We ran r²SCAN+rVV10 on GdOBr in P4/nmm, #129 and found that its magnetic transition temperature (MFA) is 11 K, its Weiss temperature θW is -25 K, its magnon bandwidth is 0.80 meV and its spin-wave velocity vsw (maximum) is 0.16 km s⁻¹.

We ran r2SCAN meta-GGA on InMnCuTe₃ in Cm, #8 and found that its magnetic transition temperature (MFA) is 114 K and its Weiss temperature θW is -141 K.

We ran r2SCAN meta-GGA on orthorhombic AlFeO₃ and found that its magnetic transition temperature (MFA) is 844 K, its Weiss temperature θW is -1010 K and its magnon bandwidth is 103 meV.

We ran r2SCAN meta-GGA on Al₃CrTi₄ in P4/mmm, #123 and found that its magnetic transition temperature (MFA) is 474 K and its Weiss temperature θW is 474 K.